Simulation summary

Formula; Space group; Case; Functional; Remark; Result
NbB(001)/trigonal Si3N4(10-10) stack; -; -; r²SCAN+rVV10 with HSE06 band edges; this method failed a lab check: a barrier's change between two metals on one substrate; "electron injection barrier 4.31 eV; hole injection barrier 1.84 eV"
P-3m1 Sb2Te(0001) on Fm-3m CeO2(111); -; -; r²SCAN+rVV10 with HSE06 band edges; this method failed a lab check: a barrier's change between two metals on one substrate; "electron injection barrier 1.08 eV; hole injection barrier 2.40 eV"
beta-LaSc3(BO3)4; R32; -; DFT-r2SCAN; -; "dNN(B–O) 1.37 Å; dNN(Sc–O) 2.06 Å; dNN(La–O) 2.48 Å"
CuInMo2O8; C2/c, monoclinic; -; r²SCAN+SOC; The undoped crystal's own electrons and holes change the coefficient by 10 μV/K or more up to 10¹⁹ per cm³ at 600 K and up to 10²⁰ at 900 K, and the second set's often at heavier doping and lower temperature too. Those values, of which some even have their sign reversed, hang on the gap, and on giving electrons and holes the same relaxation time. r2SCAN usually makes a gap too narrow. HSE06 gives these bands a gap of 1.18 eV; "relaxation-time-normalized electrical conductivity of the undoped crystal at 300 K 0.00021 ×10¹⁸ per Ω m s; relaxation-time-normalized electrical conductivity of the undoped crystal at 600 K 0.079 ×10¹⁸ per Ω m s; relaxation-time-normalized electrical conductivity of the undoped crystal at 900 K 0.63 ×10¹⁸ per Ω m s"
La3CuGeS7; P63, hexagonal; point defect V_{Cu}, in the growth that favours it most; r²SCAN with HSE06 band edges; -; "formation energy E_f of the defect with charge +1 for a Fermi level at the top of the valence band 0.72 eV; formation energy E_f of the defect with charge -1 for a Fermi level at the top of the valence band 1.24 eV"
ZnSiAsP; I212121, orthorhombic; at 300 K; DFT-r2SCAN; -; "wavenumber below which modes carry 50% of the heat in a polycrystal with 100 nm grains 72 1/cm; wavenumber below which modes carry 90% of the heat in a polycrystal with 100 nm grains 169 1/cm"
CuTiPS5; P-1; -; r²SCAN+rVV10; -; "11 component of the elastic stiffness tensor in Voigt notation 116 GPa; 12 component of the elastic stiffness tensor in Voigt notation 7.5 GPa; 13 component of the elastic stiffness tensor in Voigt notation 12.6 GPa; 22 component of the elastic stiffness tensor in Voigt notation 29.2 GPa; 23 component of the elastic stiffness tensor in Voigt notation 11.2 GPa; 33 component of the elastic stiffness tensor in Voigt notation 53.3 GPa"
CoAl(110) on a CuBr(110) substrate; -; -; r²SCAN+rVV10; this method failed a lab check: work of separation; W_sep 1.62 J m-2